DFT results

According to HSE06 hybrid DFT, In4 S2 Se3 (C2/m) has a calculated band gap with spin-orbit coupling of 0.00 eV.
According to r2SCAN+rVV10, Ac2 Ce1 Cs2 S6 (C2/m) has a field gradient Vzz (Cs) of -9.73 ×10²¹ V/m², a field gradient's asymmetry (Cs) of 0.14, a quadrupole coupling size (Cs) of 0.807 MHz, a highest NQR line (Cs) of 0.173 MHz, a field gradient Vzz (Ce) of 6.72 ×10²¹ V/m² and a field gradient's asymmetry (Ce) of 0.19.
At the MACE-MPA-0 (machine-learned potential) level, Ga2 Pt4 Sr1 (P42/mnm) shows a lowest optical phonon at the zone centre (negative if imaginary) of 59.03 cm⁻¹.
At the r2SCAN meta-GGA level, Fe2 Si1 (P-62m) shows an electrons per atom (filled shells, Fe 3d) of 6.9, a band centre from the Fermi level (filled shells, Fe 3d) of -2.89 eV, an electrons per atom (filled shells, Si 3p) of 3.1 and a band centre from the Fermi level (filled shells, Si 3p) of -4.78 eV.
According to r2SCAN meta-GGA, Ga2 Ta3 Zr1 (Fmm2) (remark: metallic, and in good metals electrons carry most of the heat) has an electronic thermal conductivity by Wiedemann Franz at 300 K of 17 W/(m K), a bulk over shear modulus of 1.52, a longitudinal sound speed of 5.21 km/s, a transverse sound speed of 3.08 km/s, a mean sound speed of 3.42 km/s, a Debye temperature of 392 K and a minimum lattice thermal conductivity of 0.94 W/(m K).
At the r2SCAN meta-GGA level, Au3 O6 Sc1 (P-1) shows a static permittivity of 12.
At the r2SCAN meta-GGA level, Ba1 Ca2 Sr10 (Fmmm) shows an energy of formation of 0.1 eV/atom.
At the r2SCAN+rVV10 with HSE06 band edges level, the BaPdS2(110) [Cmcm]/NaCl(110) [Fm-3m] interface shows a valence offset (film less substrate) of 3.39 eV and a conduction offset (film less substrate) of -2.10 eV.
According to DFT (PBEsol), Al3 Co4 Mo1 (P4/mmm) has a lowest optical phonon at the zone centre (negative if imaginary) of 161.7 cm⁻¹.
According to HSE06 + SOC, Al1 Pd1 (P213) has a undoped Seebeck coefficient with scattering by density of states (300 K) of -5 μV/K, a undoped Seebeck coefficient with scattering by density of states (600 K) of -11 μV/K and a undoped Seebeck coefficient with scattering by density of states (900 K) of -21 μV/K.
At the PET-OMAD-S (machine-learned potential) level, TlSe-type InGaSe2 (under uniaxial strain of +0.8% in the [110] direction) shows a volume of 25 Å³/atom.
At the r2SCAN meta-GGA level, the (101) surface of ScVO3 (Ibca) shows a surface energy of 1.4 J/m2.
At the r2SCAN meta-GGA level, K1 S2 V1 (R-3m) shows a density of 3.07 g/cm³, an energy above competing phases of 48 meV/atom and a cohesive energy of 4.18 eV/atom.
At the r2SCAN+rVV10 level, Au1 S3 Sn1 Tl1 (P21/m) shows a mean Bader charge (Tl) of 0.65 e, a mean Bader charge (Au) of 0.08 e, a mean Bader charge (Sn) of 1.67 e and a mean Bader charge (S) of -0.80 e.
According to r2SCAN meta-GGA, Ir2 Ru1(01-11) surface (P-3m1) (Ir2 Ru1-terminated, with Ir2 Ru1 beneath) has an outer atoms move out from slab middle (Ir) of -0.05 Å and an outer atoms move out from slab middle (Ru) of -0.09 Å.
According to r2SCAN+rVV10, Ba1 C2 F6 O6 S2 (C2/c) has a mean on site force constant (Ba) of 87 N/m, a mean on site force constant (C) of 765 N/m, a mean on site force constant (S) of 1247 N/m, a mean on site force constant (O) of 382 N/m and a mean on site force constant (F) of 280 N/m.
At the r2SCAN meta-GGA level, Ba2PtAg2 (C2/m) shows a bulk modulus of 36 GPa.
According to r2SCAN meta-GGA, Mg1 O6 Pd1 Pt2 (Cmmm) has a percent change of axes for 1 percent of volume (a) of 0.36, a percent change of axes for 1 percent of volume (b) of 0.31 and a percent change of axes for 1 percent of volume (c) of 0.33.
At the r2SCAN+rVV10 level, the (3-1-21) surface of CsBiO2 (R-3) shows a surface ionization energy of 3.9 eV.
According to r2SCAN meta-GGA, Ir3 Sc1 (I4/mmm) has a field gradient Vzz (Sc) of -0.10 ×10²¹ V/m², a field gradient's asymmetry (Sc) of 0.00, a quadrupole coupling size (Sc) of 0.514 MHz and a highest NQR line (Sc) of 0.110 MHz.
At the r2SCAN+D3(BJ) level, C12H24N2S2 (P-1) shows a longest distance from S to its first shell of neighbours of 1.671 Å.
According to r2SCAN meta-GGA, Rb4HfO4 (P-1) has a calculated least direct gap of 3.29 eV and a calculated band gap with spin-orbit coupling of 3.21 eV.
According to r2SCAN+rVV10, Al5 Se8 (F-43m) has a shear modulus of 15 GPa and a Young's modulus of 41 GPa.
According to r2SCAN meta-GGA, Ca5Cu2Ga (I4/mcm) has a reflectance (450 nm) of 62 %, a reflectance (550 nm) of 64 %, a reflectance (633 nm) of 65 % and a reflectance (650 nm) of 65 %.